First-principles data

According to r2SCAN+rVV10 with HSE06 band edges, Al_{Cu} in tetragonal AgCuAl2Te4 (I-4) (in the growth that favours it most) has an E_form (EF at midgap) of 1.81 eV.
According to r2SCAN with HSE06 band edges, V_{Pd} in half-Heusler HoPdBi (in the growth that favours it most) has an E_form (EF at midgap) of 0.48 eV.
According to r2SCAN with HSE06 band edges, In_{Cu} in tetragonal Cu2InAlSe4 (I-42m) (in the growth that favours it most) (remark: further charges may be stable) has an E_form (EF at midgap) of 0.79 eV.
According to r2SCAN with HSE06 band edges, F_{O} in orthorhombic K2TiO3 (Cmcm) (site 8e at 0.37 0 0, in the growth that favours it most) has an E_form (EF at midgap) of -0.44 eV.
According to r2SCAN with HSE06 band edges, Cl_{O} in monoclinic Sr3B6O11F2 (P21) (site 2a at 0.05 0.48 0.45, in the growth that favours it most) has an E_form (EF at midgap) of 3.57 eV.
According to r2SCAN with HSE06 band edges, Sn on Ag's site in AgSnO(PO4) (C2/c) (in equilibrium with the phases into which the crystal would decompose) (remark: further charges may be stable) has an E_form (EF at midgap) of 2.86 eV.
At the r2SCAN with HSE06 band edges level, Mg_{Cu} in cubic La3Cu3Sb4 (I-43d) (in the growth that favours it most) shows an E_form (EF at midgap) of 1.29 eV.
At the r2SCAN with HSE06 band edges level, V_{Ag} in tetragonal Ag2GaBO4 (I-4) (site 2c at 0 0.5 0.25, in equilibrium with the phases into which the crystal would decompose) shows an E_form (EF at midgap) of 0.47 eV.
At the r2SCAN with HSE06 band edges level, La_{Sr} in orthorhombic Ba2SrO3 (Immm) (in the growth that favours it most) (remark: further charges may be stable) shows an E_form (EF at midgap) of -1.71 eV.
At the r2SCAN with HSE06 band edges level, H_{i} in monoclinic RuPSe (P21/c) (in the growth that favours it most) (remark: further charges may be stable) shows an E_form (EF at midgap) of 1.48 eV.
According to r2SCAN with HSE06 band edges, As on Ge's site in BeGeAs2 (I-42d) (in the growth that favours it most) has an E_form (EF at midgap) of 0.84 eV.
According to r2SCAN+rVV10 with HSE06 band edges, As_{i} in orthorhombic K2LiInAs2 (Cmce) (in the growth that favours it most) has an E_form (EF at midgap) of 1.96 eV.
At the r2SCAN with HSE06 band edges level, interstitial H in CaGeO3 perovskite (Pnma) (in the growth that favours it most) shows an E_form (EF at midgap) of 0.56 eV.
At the r2SCAN with HSE06 band edges level, B_{O} in sinoite (Si2ON2) (in the growth that favours it most) (remark: further charges may be stable) shows an E_form (EF at midgap) of 4.91 eV.
At the r2SCAN+rVV10 with HSE06 band edges level, Tb on Ag's site in Ag2SnTeS2 (Imm2) (in the growth that favours it most) (remark: further charges may be stable) shows an E_form (EF at midgap) of 1.65 eV.
According to r2SCAN with HSE06 band edges, F_{O} in monoclinic BaY4Si5O17 (P21/m) (site 4f at 0.36 0.67 0.7, in the growth that favours it most) has an E_form (EF at midgap) of 0.14 eV.
According to r2SCAN with HSE06 band edges, Fe_{Cu} in sulvanite Cu3VS4 (P-43m) (in the growth that favours it most) has an E_form (EF at midgap) of 0.05 eV.
According to r2SCAN with HSE06 band edges, N_{S} in monoclinic Cu2Ga2Se3S (C2) (in the growth that favours it most) has an E_form (EF at midgap) of 1.70 eV.
According to r2SCAN with HSE06 band edges, C on O's site in Ca2B6O11 (P21/c) (site 4e at 0.11 0.64 0.03, in the growth that favours it most) (remark: further charges may be stable) has an E_form (EF at midgap) of 3.90 eV.
According to r2SCAN with HSE06 band edges, V_{O} in monoclinic AgMnO4 (P21/c) (site 4e at 0.2 0.65 0.09, in equilibrium with the phases into which the crystal would decompose) (remark: further charges may be stable) has an E_form (EF at midgap) of 1.25 eV.
According to r2SCAN with HSE06 band edges, Ga on Si's site in SiB3 (Imma) (site 8h at 0 0.15 0.0, in the growth that favours it most) (remark: further charges may be stable) has an E_form (EF at midgap) of 0.82 eV.
According to r2SCAN with HSE06 band edges, Mg on La's site in RbLaW2O8 (C2/m) (in the growth that favours it most) has an E_form (EF at midgap) of 1.73 eV.
According to r2SCAN with HSE06 band edges, Mg_{Ga} in monoclinic CaLaGa3S7 (P21) (site 2a at 0.51 0.15 0.76, in the growth that favours it most) has an E_form (EF at midgap) of 0.60 eV.
According to r2SCAN with HSE06 band edges, O_{i} in monoclinic Na2Te2O5 (C2/c) (in the growth that favours it most) (remark: further charges may be stable) has an E_form (EF at midgap) of 1.03 eV.
According to r2SCAN with HSE06 band edges, Co_{Cd} in tetragonal Ag2CdO4 (I41/a) (in equilibrium with the phases into which the crystal would decompose) (remark: further charges may be stable) has an E_form (EF at midgap) of 2.08 eV.
According to r2SCAN with HSE06 band edges, H_{i} in orthorhombic Sr2Bi2O7 (Imma) (in equilibrium with the phases into which the crystal would decompose) has an E_form (EF at midgap) of -0.57 eV.
According to r2SCAN+rVV10 with HSE06 band edges, Ni_{B} in hexagonal BN (in the growth that favours it most) has an E_form (EF at midgap) of 5.11 eV.
According to r2SCAN+rVV10 with HSE06 band edges, V_{Se} in triclinic Nb2Se9 (P-1) (site 2i at 0.23 0.43 0.09, in the growth that favours it most) (remark: further charges may be stable; From another starting structure this defect rearranged the whole cell, so a lower form exists, its energies are upper limits, and its levels may be wrong) has an E_form (EF at midgap) of 0.70 eV.
According to r2SCAN with HSE06 band edges, H_{i} in orthorhombic LaSi2P6 (Cmc21) (in the growth that favours it most) has an E_form (EF at midgap) of 1.18 eV.
At the r2SCAN with HSE06 band edges level, Co_{Mg} in orthorhombic MgPd2PtO6 (Cmmm) (in equilibrium with the phases into which the crystal would decompose) shows an E_form (EF at midgap) of 1.01 eV.
At the r2SCAN+rVV10 with HSE06 band edges level, Nb_{Mo} in hexagonal WMoTe2Se2 (P-6m2) (in the growth that favours it most) shows an E_form (EF at midgap) of 0.35 eV.
According to r2SCAN with HSE06 band edges, Hf_{i} in trigonal Hf2N2S (P-3m1) (in the growth that favours it most) (remark: further charges may be stable) has an E_form (EF at midgap) of 5.28 eV.